Calculated properties

Compound, Symmetry, Case, Method, Remark, Result, lab value
Al3RbP6O20, C2221, -, DFT (r2SCAN), -, Pugh's ratio B/G 1.38; longitudinal speed of sound 6.46 km s⁻¹; sound velocity v_T (shear mode) 3.92 km s⁻¹; Debye velocity 4.33 km s⁻¹; θ_Debye 552 K; theoretical minimum κ_L 1.5 W/mK, -
monoclinic Bi1 Lu1 O4, #13, As atom occupying a Lu lattice site, the study of a defect in HSE06 (on r2SCAN's structures), -, donor level below the CBM (HSE06) 0.12 eV; HSE06 depth of the defect's deepest level from the nearer band edge 0.12 eV, -
Nb5C2, C2/c, -, DFT (r2SCAN), -, "bare plasma frequency ω_pl 2.58 eV; rms Fermi velocity ⟨v_F²⟩^(1/2) 2.58 ×10⁵ m/s; ρ·λ 20.8 ×10⁻¹⁶ Ω m²; ω_p,min 2.31 eV; ω_p,max 2.79 eV; product of resistivity and electron mean free path along the most favourable axis 17.4 ×10⁻¹⁶ Ω m²", -
InPd5Ba12, Immm, -, DFT (r2SCAN), -, nearest-neighbour Pd–Pd distance 2.79 Å; minimum Ba–Pd interatomic distance 3.11 Å; minimum Ba–In interatomic distance 3.99 Å, -
RhBO3, R-3c, holes, r2SCAN with spin–orbit coupling, "The undoped crystal's own electrons and holes change the coefficient by 10 μV/K or more up to 10¹⁸ per cm³ at 900 K, and the second set's often at heavier doping and lower temperature too. Those values hang on the gap, and on giving electrons and holes the same relaxation time. r2SCAN usually makes a gap too narrow. HSE06 gives these bands a gap of 3.13 eV", max. power factor/τ (T = 300 K) 31 ×10¹⁰ W/(m K² s); max. power factor/τ (T = 600 K) 40 ×10¹⁰ W/(m K² s); max. power factor/τ (T = 900 K) 43 ×10¹⁰ W/(m K² s), -
ZnFeMn2N, P4/mmm, -, DFT (r2SCAN), -, max. atomic-sphere spin moment m_s 3.04 μ_B, -
stishovite (SiO2), P42/mnm, -, DFT (r2SCAN), -, E above hull 143 meV atom⁻¹; cohesive energy 6.33 eV/atom; crystal density 4.27 g cm⁻³, "cohesive energy 6.252 eV per atom (stishovite, 298 K, enthalpy of atomisation from thermochemical data), density 4.3 g/cm³ (stishovite)"
Ir12Ca2Si7, P-6, -, DFT (r2SCAN), -, G 94.5 GPa; Young's modulus (Y) 250 GPa; Poisson's ratio (μ) 0.32; crystal density 13.7 g cm⁻³; inverse volume compressibility 237 GPa; universal anisotropy 0.37, -
Ga2Ir3B, Pmm2, -, PET-OMat-S (machine-learned potential), -, mean atomic volume 14 Å³ per atom, -
4H-SiC, P63mc, Be_{Si}–N_{C} pair, hybrid DFT (HSE06), -, μ_spin(q = 0) 1 μ_B; μ_spin(q = -1) 0 μ_B, -
ZnCd2Mg2Te5, Imm2, -, DFT (PBEsol), -, lowest zone-center optical phonon frequency (negative if imaginary) 27.91 cm⁻¹; absorption edge at α = 10 μm⁻¹ 2.422 eV; reflectivity at 589 nm 27.89 %; RI at 589 nm 3.209; imaginary refractive index (589 nm) 0.289; RI at 193 nm 1.249, -
Nb3Te0.25Rh0.75, Pm-3n, random alloy, DFT (r2SCAN), -, ΔE_f -0.3 eV/atom, -
AlZn3Nb2, R-3m, -, DFT (r2SCAN), -, niobium 4d occupation number per atom 4.6; Nb 4d-band center vs. E_F (occupied states) -1.60 eV; zinc 3d occupation number per atom 9.9; Zn 3d-band center vs. E_F (occupied states) -7.51 eV; aluminum 3p occupation number per atom 3.0; Al 3p-band center vs. E_F (occupied states) -3.43 eV, -
SrCaLaSbO6, Pc, -, DFT (r2SCAN), -, antimony 5p occupation number per atom 1.0; mean energy of the filled antimony 5p states measured from the valence band edge -3.78 eV; oxygen 2p occupation number per atom 5.1; mean energy of the filled oxygen 2p states measured from the valence band edge -1.49 eV, -
AuZr4N3, P63/mmc, -, DFT (r2SCAN), -, mean Bader charge on gold atoms -1.46 e; mean Bader charge on zirconium atoms 1.84 e; mean Bader charge on nitrogen atoms -1.97 e, -
C14H20O8, C2, -, r2SCAN+rVV10, -, effective mass of holes at 2° to the ab-plane normal 3.3 m0; valence-band hole effective mass at an angle of 2° to a 24 m0; effective hole mass parallel to b 37 m0, -
ZnN6, P21/c, holes, r2SCAN with spin–orbit coupling, -, Seebeck coefficient at 900 K and a carrier concentration of 1e+18 cm⁻³ 798 uV/K; Seebeck coefficient at 900 K and a carrier concentration of 1e+19 cm⁻³ 600 uV/K; Seebeck coefficient at 900 K and a carrier concentration of 1e+20 cm⁻³ 401 uV/K; Seebeck coefficient at 900 K and a carrier concentration of 1e+21 cm⁻³ 207 uV/K, -
BiLuCa2O6, P21/c, -, DFT (r2SCAN), -, unsigned quadrupole coupling constant (QCC) of Lu 556 MHz; maximum lutetium nuclear quadrupole resonance (NQR) frequency 115 MHz; principal component of the electric field gradient at the bismuth site 6.07 ×10²¹ V/m²; (V_xx − V_yy)/V_zz at the Bi site 0.60; unsigned quadrupole coupling constant (QCC) of Bi 61.9 MHz; maximum bismuth nuclear quadrupole resonance (NQR) frequency 10.0 MHz, -
Rh4TaTi3, Pmma, -, DFT (r2SCAN), -, "bare plasma frequency ω_pl 3.96 eV; rms Fermi velocity ⟨v_F²⟩^(1/2) 3.40 ×10⁵ m/s; ρ·λ 11.5 ×10⁻¹⁶ Ω m²; ω_p,min 3.55 eV; ω_p,max 4.55 eV; product of resistivity and electron mean free path along the most favourable axis 9.02 ×10⁻¹⁶ Ω m²", -
DyPr2K3Te6, C2/m, -, hybrid DFT (HSE06), 4f levels left out, calculated bandgap energy 1.9 eV, -
Zn3Mg3Sr, P63/m, -, DFT (r2SCAN), -, unscreened Drude plasma frequency ħω_p 4.13 eV; unscreened plasma energy (minimum over polarisation directions) 3.99 eV; energy of the lowest-lying plasmon 11.10 eV; LSPR quality factor −ε′/ε″ (λ = 633 nm) 1.0; α_s (opaque sample) 24 %; T_vis of a 10 nm film 22 %, -
NaAgC5O5·2H2O, Pbcm, -, r2SCAN+rVV10, -, electron mass parallel to the a-axis 2.1 m0; electron mass parallel to the b-axis 2.8 m0, -
AlBN2, P3m1, at 10 GPa, PET-OMat-S (machine-learned potential), -, average κ_L at 300 K 42.27 W/mK; κ_lat ⊥ c at 300 K 37.51 W/mK; κ_L along the c axis at 300 K 51.78 W/mK; directionally averaged lattice thermal conductivity at 300 K without isotope scattering 42.75 W/mK, -
Pt2LaSbAs, P4/nmm, -, DFT (r2SCAN), -, unsigned quadrupole coupling constant (QCC) of Sb 9.67 MHz; maximum antimony nuclear quadrupole resonance (NQR) frequency 2.90 MHz; principal component of the electric field gradient at the arsenic site -5.43 ×10²¹ V/m²; (V_xx − V_yy)/V_zz at the As site 0.00; unsigned quadrupole coupling constant (QCC) of As 40.8 MHz; maximum arsenic nuclear quadrupole resonance (NQR) frequency 20.4 MHz, -